Calculated properties

GGA-PBEsol predicts that CuMoF6 (#147) (remark: another spin order may be lower) has a net moment per formula unit of 2.3 μB.
r²SCAN gives ScRuSn2 (#129) a magnetic moment of 0.00 μB per formula unit.
GGA-PBEsol gives ScNb2MoC3H (#123) a total spin moment of 0.00 μB/formula unit.
HSE gives FePt2Ni (Cmmm) a net moment per formula unit of 5.65 μB.
HSE predicts that SbCrO3 (R3c) (remark: doubtful) has a net moment of 0.00 μB/formula unit.
r²SCAN predicts that Mn3Al (#221) has a net moment of 0.00 μB/formula unit.
r²SCAN predicts that ZnMoN2 (#187) has a total spin moment per formula unit of 0.00 μB.
r²SCAN predicts that La2Ni2I (#12) has a magnetic moment of 0.23 μB per formula unit.
GGA-PBEsol gives Ca2Au3Ga2 (#63) a net magnetic moment of 0.00 μB/formula unit.
r²SCAN gives TiYSc2O6 (R32) (remark: another spin order may be lower) a total magnetic moment of 1.0 μB per formula unit.
GGA-PBEsol predicts that Fe2PtNi9 (P4/mmm) (remark: another spin order may be lower) has a net moment of 11.16 μB per formula unit.
r2SCAN+rVV10 gives ZnInTe (#62) a total spin moment of 0.00 μB/formula unit.